Within r2SCAN+rVV10, La3SbPN (P21/m) is found to have an imaginary part of the dielectric constant due to interband transitions at 3 eV of 8.5 and an imaginary part of the dielectric constant due to interband transitions at 5 eV of 7.1. Rh<sub>6</sub>Ga<sub>5</sub>Si (No. 71) was studied in r²SCAN, where its imaginary part of the dielectric constant due to interband transitions at 3 eV equals 13 and its imaginary part of the dielectric constant due to interband transitions at 5 eV equals 5.5. Mg<sub>2</sub>Rh<sub>3</sub>Al<sub>5</sub> (No. 15) was studied in r²SCAN, where its imaginary part of the dielectric constant due to interband transitions at 3 eV equals 13 and its imaginary part of the dielectric constant due to interband transitions at 5 eV equals 8.3. SrCa<sub>2</sub>Zn<sub>2</sub>In<sub>2</sub> (No. 166) was studied in r²SCAN, where its imaginary part of the dielectric constant due to interband transitions at 0.5 eV equals 22, its imaginary part of the dielectric constant due to interband transitions at 0.75 eV equals 18, its imaginary part of the dielectric constant due to interband transitions at 1 eV equals 9.9, its imaginary part of the dielectric constant due to interband transitions at 1.25 eV equals 17, its imaginary part of the dielectric constant due to interband transitions at 1.5 eV equals 32 and its imaginary part of the dielectric constant due to interband transitions at 2 eV equals 25. Within r²SCAN, ScAu<sub>8</sub> (No. 139) is found to have an imaginary part of the dielectric constant due to interband transitions at 0.5 eV of 140, an imaginary part of the dielectric constant due to interband transitions at 0.75 eV of 61, an imaginary part of the dielectric constant due to interband transitions at 1 eV of 35, an imaginary part of the dielectric constant due to interband transitions at 1.25 eV of 22, an imaginary part of the dielectric constant due to interband transitions at 1.5 eV of 16 and an imaginary part of the dielectric constant due to interband transitions at 2 eV of 8.6. LaRuAsN (No. 129) was studied in r²SCAN, where its imaginary part of the dielectric constant due to interband transitions at 0.5 eV equals 0.78, its imaginary part of the dielectric constant due to interband transitions at 0.75 eV equals 0.59, its imaginary part of the dielectric constant due to interband transitions at 1 eV equals 0.44, its imaginary part of the dielectric constant due to interband transitions at 1.25 eV equals 1.4, its imaginary part of the dielectric constant due to interband transitions at 1.5 eV equals 3.2 and its imaginary part of the dielectric constant due to interband transitions at 2 eV equals 7.7. Within r2SCAN+rVV10, tantalum(IV) selenide (No. 166) is found to have an imaginary part of the dielectric constant due to interband transitions at 3 eV of 2.7 and an imaginary part of the dielectric constant due to interband transitions at 5 eV of 9.9. V<sub>3</sub>MoCr<sub>2</sub> (No. 123) was studied in r²SCAN, where its imaginary part of the dielectric constant due to interband transitions at 3 eV equals 28 and its imaginary part of the dielectric constant due to interband transitions at 5 eV equals 11.